Computed values

LiMgTi4V2N8 (C222) by DFT-PBEsol => calculated energy gap 0.0 eV